{"formula": "Si₂SnGe", "sg": "C2/m", "xc": "LAK", "remark": "doubtful: a label or description may not fit the structure that was computed", "electronic density of states near the Fermi level (within about 0.2 eV) [states/eV per atom]": 0.442}
{"formula": "Ba₂SnBi₅ intermetallic", "sg": "I4mm", "xc": "DFT-PBEsol", "electronic density of states near the Fermi level (within about 0.2 eV) [states/eV per atom]": 0.461, "Hill-averaged shear modulus GH [GPa]": 17.70, "E_VRH [GPa]": 45.79, "elastic stiffness constant C11 [GPa]": 69.34, "elastic stiffness constant C12 [GPa]": 25.04, "elastic stiffness constant C13 [GPa]": 26.66}
{"formula": "lead mercury zinc telluride (PbHg₂ZnTe₄)", "sg": "R3m", "xc": "hybrid DFT (HSE06)", "electronic density of states near the Fermi level (within about 0.2 eV) [states/eV per atom]": 0.264}
{"formula": "Co₄Pd₃Ni₃ intermetallic", "sg": "P3m1", "case": "+1% strain applied along the [112̄0] axis", "xc": "HISS", "electronic density of states near the Fermi level (within about 0.2 eV) [states/eV per atom]": 0.285, "spin polarisation in the vicinity of the Fermi level [%]": -29.06, "highest spin moment of any atom [μB]": 2.439}
{"formula": "Ti3Sn", "sg": "Pm-3m", "case": "+1.6% biaxial strain in the (001) plane", "xc": "WC", "electronic density of states near the Fermi level (within about 0.2 eV) [states/eV per atom]": 1.437, "average Fermi velocity [10⁵ m/s]": 1.998, "strain energy [meV per atom]": 0.633, "mean biaxial stress (tension positive) [GPa]": 0.466}
{"formula": "lanthanum zinc aluminum silicide (La₃ZnAl₃Si₂)", "sg": "P6̄2m", "case": "(101̄0) facet, slab thickness = 18.7 Å", "xc": "DFT (LDA)", "electronic density of states near the Fermi level (within about 0.2 eV) [states/eV per atom]": 0.382}
{"formula": "Hf2W2N3", "sg": "Imm2", "case": "-3% biaxial strain in the (010) plane, other dimensions held", "xc": "DFT (r2SCAN)", "electronic density of states near the Fermi level (within about 0.2 eV) [states/eV per atom]": 0.429, "strain energy [meV per atom]": 56.28, "mean biaxial stress (tension positive) [GPa]": -27.20}
{"formula": "TiPtS₂Se₂", "sg": "P3m1", "case": "-3% strain applied along the [11̄00] axis", "xc": "optB88-vdW", "electronic density of states near the Fermi level (within about 0.2 eV) [states/eV per atom]": 0.171, "strain energy [meV per atom]": 6.714, "uniaxial stress (tension positive) [GPa]": -3.392}
{"formula": "TaSn₂SSe₅", "sg": "P3m1", "case": "-2.25% (0001) biaxial strain, out-of-plane dimension fixed", "xc": "r2SCAN+D3(BJ)", "electronic density of states near the Fermi level (within about 0.2 eV) [states/eV per atom]": 0.242, "strain energy [meV per atom]": 13.18, "mean biaxial stress (tension positive) [GPa]": -4.024}
{"formula": "Mg₂TiAu₂Ga₂ intermetallic", "sg": "R3̄m", "xc": "DFT-PBEsol", "electronic density of states near the Fermi level (within about 0.2 eV) [states/eV per atom]": 0.543}
{"formula": "lanthanum nickel silicide (La₂Ni₃Si₂)", "case": "slab model of the (001) surface, film thickness ~12 Å, plane indexed on the ordered lattice, Pd replacing the outermost Ni atoms", "xc": "DFT (r2SCAN)", "electronic density of states near the Fermi level (within about 0.2 eV) [states/eV per atom]": 0.598}
{"formula": "Zr₆VGa₂ intermetallic", "sg": "P6̄2m", "xc": "DFT-PBEsol", "electronic density of states near the Fermi level (within about 0.2 eV) [states/eV per atom]": 1.018, "Hill-averaged shear modulus GH [GPa]": 38.91, "E_VRH [GPa]": 104.5, "elastic stiffness constant C11 [GPa]": 174.2, "elastic stiffness constant C12 [GPa]": 72.51, "elastic stiffness constant C13 [GPa]": 98.37}
{"formula": "iridium silicide (IrSi)", "sg": "P2₁/c", "case": "+2.4% isotropic strain within the (001) plane", "xc": "DFT-PBEsol", "electronic density of states near the Fermi level (within about 0.2 eV) [states/eV per atom]": 0.085, "strain energy [meV per atom]": 18.28, "mean biaxial stress (tension positive) [GPa]": 8.673}
{"formula": "Sr₂Ge₃Al", "sg": "P6̄m2", "xc": "DFT (r2SCAN)", "remark": "doubtful", "electronic density of states near the Fermi level (within about 0.2 eV) [states/eV per atom]": 0.408}
{"formula": "L12 TiPd₃", "case": "-2% isotropic strain within the (111) plane", "xc": "AM05", "electronic density of states near the Fermi level (within about 0.2 eV) [states/eV per atom]": 0.562, "average Fermi velocity [10⁵ m/s]": 2.095}
{"formula": "SrAg₂Al intermetallic", "sg": "R3m", "case": "at the lattice parameters of SrAg₂Zn", "xc": "DFT (r2SCAN)", "electronic density of states near the Fermi level (within about 0.2 eV) [states/eV per atom]": 0.496, "average Fermi velocity [10⁵ m/s]": 6.716, "orientationally averaged unscreened plasma frequency [eV]": 5.610, "basal-plane Drude plasma energy ħω_p [eV]": 6.633, "ħω_p,c [eV]": 2.531, "directionally averaged resistivity–mean free path product [10⁻¹⁶ Ω m²]": 13.01}